Simulation summary

1. Sr3AgSn2 in Pnma: r2SCAN plasma frequency 1.96 eV, rms Fermi velocity 2.49 ×10⁵ m/s, resistivity times mean free path 37.9 ×10⁻¹⁶ Ω m², lowest plasma frequency 1.00 eV, highest plasma frequency 3.03 eV, resistivity times mean free path along best axis 18.6 ×10⁻¹⁶ Ω m²